Compound & Space group & System & Method & Remark & Result \\
\hline
Ga2Hf5N3 & R-3m & - & r²SCAN & - & average interband contribution to Im(ε) in the 800–2500 nm range 35 \\
NASICON-type BaZr4(PO4)6 & - & Ba on the Zr site, direct coordinates 0 0 0.15, Wyckoff symbol 6c & r2SCAN with HSE06 band edges & further charges may be stable & zero-phonon line for electron capture in charge state -1 4.09 eV; Franck-Condon shift d_FC for capture of an electron by a center of charge -1 1.48 eV; avg. phonon energy (e⁻ capture at q = -1) 91 meV; Huang–Rhys factor S (lower bound, electron capture, q = -1) 16.4; classical barrier for nonradiative electron capture in the -1 charge state 1.15 eV; emission maximum assuming radiative electron capture by a center of charge -1 2.61 eV \\
Rh6B2P & C2/m & - & r²SCAN & - & plasma energy ħω_p 4.96 eV; RMS Fermi velocity 5.71 ×10⁵ m/s; ρλ 12.1 ×10⁻¹⁶ Ω m²; smallest principal plasma frequency 4.58 eV; maximum plasma frequency 5.59 eV; ρλ product along the best axis 9.91 ×10⁻¹⁶ Ω m² \\
Sr3Pd2P4 & C2/m & - & r²SCAN & - & incompressibility 75 GPa \\
pyrochlore bismuth pyrostannate & - & neutral O vacancy, Wyckoff position 8a at (0.12, 0.12, 0.12), O-rich limit & r²SCAN & Another defect let the crystal relax to a form that is 16 meV per atom lower, so the crystal is unstable at 0 K, and these numbers are for the undistorted form & formation energy of the unrelaxed defect 3.47 eV; net magnetic moment change Δμ 0.0 μB \\
Zr6CO & P-31c & - & r²SCAN & - & L* 78; CIELAB red-green coordinate a* -1; CIELAB b* 4; chroma in the CIE L*a*b* colour space 4 \\
NaLi2AlH6 & R3 & - & r²SCAN & - & m_e* 0.52 m₀ \\
Na2CaUCl8 & P2/m & - & r2SCAN+U & - & average QTAIM charge of Na 0.89 e; average QTAIM charge of Ca 1.61 e; average QTAIM charge of U 2.46 e; average QTAIM charge of Cl -0.73 e \\